crystal; space group; method; result
AuPt2Zr; No. 119; r2SCAN; maximum ρλ over the transport axes 18.7 ×10⁻¹⁶ Ω m²
Al2Ho3; No. 136; r2SCAN; maximum ρλ over the transport axes 58.8 ×10⁻¹⁶ Ω m²
Fe2SrGe2; No. 12; r2SCAN; maximum ρλ over the transport axes 59.6 ×10⁻¹⁶ Ω m²
ordered BaMg2.5Zn2.5; No. 47; r2SCAN; maximum ρλ over the transport axes 21.0 ×10⁻¹⁶ Ω m²
ordered In0.5Ga0.5; No. 47; r2SCAN; maximum ρλ over the transport axes 7.04 ×10⁻¹⁶ Ω m²
Pt2Ni2ZrHf2As4; No. 6; r2SCAN; maximum ρλ over the transport axes 147 ×10⁻¹⁶ Ω m²
Rh2CoHf; No. 123; r2SCAN; "maximum ρλ over the transport axes 11.7 ×10⁻¹⁶ Ω m²; spin polarization of the current -23 %"
PaYS3; No. 62; r2SCAN; maximum ρλ over the transport axes 166 ×10⁻¹⁶ Ω m²
Ga2Ni2Mg; No. 127; r2SCAN; maximum ρλ over the transport axes 14.5 ×10⁻¹⁶ Ω m²
InRh3Zr2; No. 164; r2SCAN; maximum ρλ over the transport axes 15.4 ×10⁻¹⁶ Ω m²
ScSr2TeO6; No. 148; r2SCAN; maximum ρλ over the transport axes 28.2 ×10⁻¹⁶ Ω m²
Al4Ag2Ba; No. 65; r2SCAN; maximum ρλ over the transport axes 27.9 ×10⁻¹⁶ Ω m²
Yb3GeO; No. 62; r2SCAN; maximum ρλ over the transport axes 140 ×10⁻¹⁶ Ω m²
AuLi2; No. 62; r2SCAN; maximum ρλ over the transport axes 18.1 ×10⁻¹⁶ Ω m²
SnAlHf4C2; No. 187; r2SCAN; maximum ρλ over the transport axes 27.9 ×10⁻¹⁶ Ω m²
Ga4Mg4Sr3; No. 71; r2SCAN; maximum ρλ over the transport axes 52.0 ×10⁻¹⁶ Ω m²
LaYCu10; Pmmm; r2SCAN; maximum ρλ over the transport axes 16.2 ×10⁻¹⁶ Ω m²
Au5In2Al; Cm; r2SCAN; maximum ρλ over the transport axes 16.2 ×10⁻¹⁶ Ω m²
Ba4Zn4N; I4/mmm; r2SCAN; maximum ρλ over the transport axes 17.9 ×10⁻¹⁶ Ω m²
Al3Au4Hf; No. 166; r2SCAN; maximum ρλ over the transport axes 18.7 ×10⁻¹⁶ Ω m²
CaLaNiFeO6; Pc; r2SCAN+U; "maximum ρλ over the transport axes 559 ×10⁻¹⁶ Ω m²; spin polarization of the current 100 %"
Y6As3TeSe2; C2/m; r2SCAN+rVV10; maximum ρλ over the transport axes 26.1 ×10⁻¹⁶ Ω m²
Ru2LaGeAs; No. 107; r2SCAN; maximum ρλ over the transport axes 25.7 ×10⁻¹⁶ Ω m²
AuNiY; No. 12; r2SCAN; maximum ρλ over the transport axes 25.1 ×10⁻¹⁶ Ω m²
Zn2Au4Sr3; No. 12; r2SCAN; maximum ρλ over the transport axes 25.4 ×10⁻¹⁶ Ω m²
La4PtAu3; Pmm2; r2SCAN; maximum ρλ over the transport axes 15.9 ×10⁻¹⁶ Ω m²
Sc4ZnSnO; Cmcm; r2SCAN; maximum ρλ over the transport axes 66.7 ×10⁻¹⁶ Ω m²
Mn2MoV3; No. 123; r2SCAN; maximum ρλ over the transport axes 83.9 ×10⁻¹⁶ Ω m²
In2MoTi3; No. 65; r2SCAN; maximum ρλ over the transport axes 54.1 ×10⁻¹⁶ Ω m²
ZnPd2Ti2; No. 127; r2SCAN; maximum ρλ over the transport axes 26.2 ×10⁻¹⁶ Ω m²
IrNi3La2Ge4; No. 99; r2SCAN; maximum ρλ over the transport axes 38.3 ×10⁻¹⁶ Ω m²
Al4IrNiCo2; No. 166; r2SCAN; maximum ρλ over the transport axes 23.7 ×10⁻¹⁶ Ω m²